{"formula": "Pd8CuSi2", "sg": "C2/m", "xc": "DFT (r2SCAN)", "⟨q_Bader⟩(Pd) [e]": -0.30, "⟨q_Bader⟩(Cu) [e]": 0.20, "⟨q_Bader⟩(Si) [e]": 1.10}
{"formula": "Nb2V3Fe", "sg": "R-3m", "case": "Co substituting for Fe, 1 in 4", "xc": "DFT (r2SCAN)", "substitutional energy [eV]": -0.09}
{"formula": "cubic Y3Al5O12(110) grown on cubic InP(110)", "xc": "r2SCAN+rVV10 with HSE06 band edges", "Ev(Y3Al5O12) - Ev(InP) [eV]": -3.00, "Ec(Y3Al5O12) - Ec(InP) [eV]": 1.86}
{"formula": "LaNiIn2Si", "sg": "Imm2", "xc": "HISS", "theoretical energy gap [eV]": 0.00}
{"formula": "CsLi2P", "sg": "R-3m", "xc": "PBEsol+D3(BJ)", "min. optical phonon freq. at Γ (imag. as negative) [1/cm]": 50.42}
{"formula": "Cd3S4Sr", "sg": "P4/mmm", "xc": "DFT (PBEsol)", "V/N [Å³ per atom]": 21.6}
{"formula": "Ge3NaSi3", "sg": "Cmc2_1", "xc": "DFT (PBEsol)", "average bond length from Ge to its 4 closest atoms [angstrom]": 2.441}
{"formula": "AgAuSbTe3", "sg": "P2_1/m", "xc": "r2SCAN+rVV10", "mean atoms-in-molecules (AIM) basin volume for Ag [Å³]": 20.1, "mean atoms-in-molecules (AIM) basin volume for Au [Å³]": 22.9, "mean atoms-in-molecules (AIM) basin volume for Sb [Å³]": 25.1, "mean atoms-in-molecules (AIM) basin volume for Te [Å³]": 32.2}
{"formula": "Ca2CeVO6", "sg": "P21/c", "xc": "r2SCAN+U", "V/N [Å³ per atom]": 12.8}
{"formula": "crystalline W3ZrN4/Al2O3 gate stack, interfacial oxygen 4.5 nm⁻²", "xc": "r2SCAN with HSE06 band edges", "remark": "a learned potential made the glass; doubtful", "p-type SBH [eV]": 3.479}
{"formula": "film of fluorite-type PtIn2(111) on rhombohedral Ni3S2(10-11), fit 3", "xc": "r2SCAN+rVV10", "ideal work of separation (W_sep) [J m⁻²]": 1.46, "d_min (film–substrate) [angstrom]": 2.54, "Φ(PtIn2) − Φ(Ni3S2) [eV]": -0.529}
{"formula": "AgAl5Ga8", "sg": "I-4", "xc": "DFT (r2SCAN)", "(ρλ)_max (worst transport axis) [×10⁻¹⁶ Ω m²]": 15.4}